Computed values

r2SCAN + spin-orbit coupling run on YLaO2 [R-3m] (remark: The undoped crystal's own electrons and holes change the coefficient by 10 μV/K or more up to 10²⁰ per cm³ at 300 K, up to 10²¹ at 600 K and up to 10²¹ at 900 K, and the second set's often at heavier doping and lower temperature too. Those values, of which some even have their sign reversed, hang on the overlap, and on giving electrons and holes the same relaxation time. r2SCAN can close a real gap. HSE06 gives these bands no gap) finished: undoped conductivity over relaxation time (a, 300 K) = 48 ×10¹⁸ per Ω m s, undoped conductivity over relaxation time (a, 600 K) = 62 ×10¹⁸ per Ω m s, undoped conductivity over relaxation time (a, 900 K) = 78 ×10¹⁸ per Ω m s, undoped conductivity over relaxation time (c, 300 K) = 9.7 ×10¹⁸ per Ω m s, undoped conductivity over relaxation time (c, 600 K) = 11 ×10¹⁸ per Ω m s, undoped conductivity over relaxation time (c, 900 K) = 13 ×10¹⁸ per Ω m s
r²SCAN run on Ti5Ru6As [Immm] finished: nearest neighbours (Ru–As) = 2.63 Å, nearest neighbours (Ti–Ru) = 2.63 Å
r²SCAN run on Pd6CuAs [I4/mmm] finished: elastic constant (C11) = 235 GPa, elastic constant (C12) = 117 GPa, elastic constant (C13) = 165 GPa, elastic constant (C33) = 198 GPa, elastic constant (C44) = 77.4 GPa, elastic constant (C66) = 27.3 GPa
r²SCAN run on AgSc2Ge2 [P4/mbm] finished: shear modulus = 58 GPa, Young's modulus = 146 GPa
r²SCAN run on LiBa3TaO6 [R-3c] finished: field gradient Vzz (O) = -0.68 ×10²¹ V/m², field gradient's asymmetry (O) = 0.14, quadrupole coupling size (O) = 0.418 MHz, highest NQR line (O) = 0.125 MHz
r2SCAN+U run on WCu4O5 [I-4] finished: density = 6.06 g/cm³, energy above competing phases = 107 meV/atom
r2SCAN with HSE06 band edges run on ordered GaAs0.875P0.125 [F-43m], P-on-Ga antisite, Wyckoff position 16e at (0.13, 0.13, 0.13) (remark: further charges may be stable) finished: transition level above valence band (+2/+1) = 0.54 eV, transition level below conduction band (+2/+1) = 0.95 eV, transition level above valence band (+1/0) = 0.85 eV, transition level below conduction band (+1/0) = 0.64 eV
r2SCAN+rVV10 with HSE06 band edges run on AgBaTeF [P4/nmm], Ag-site Dy, defect formation energy minimized over growth conditions finished: formation energy with Fermi level at valence band top (charge +2) = 1.32 eV, formation energy with Fermi level at valence band top (charge +1) = 2.94 eV, formation energy with Fermi level at valence band top (charge 0) = 4.65 eV, formation energy with Fermi level at valence band top (charge -1) = 6.83 eV, formation energy with Fermi level at valence band top (charge -2) = 9.31 eV, formation energy with Fermi level at valence band top (charge -3) = 12.03 eV
MACE-MPA-0 (machine-learned potential) run on Al3Sc6Cd2Mg [C2/m] finished: lowest optical phonon at the zone centre (negative if imaginary) = 42.75 cm⁻¹
OFR2 run on Al2GaInSb4 [P-42m] finished: mean electron effective mass = 0.13 electron masses
r2SCAN shifted to the HSE06 gap run on Pb4CmF11 [R3m] finished: refractive index at long wavelengths = 1.79, electronic permittivity = 3.20, refractive index at 589 nm = 1.82, birefringence at long wavelengths = 0.002, birefringence at 589 nm = 0.002, Abbe number = 41
r²SCAN run on ZnTi3 [Pm-3m] finished: density = 5.38 g/cm³, energy above competing phases = 22 meV/atom, cohesive energy = 3.99 eV/atom, states at Fermi level = 0.91 per eV per atom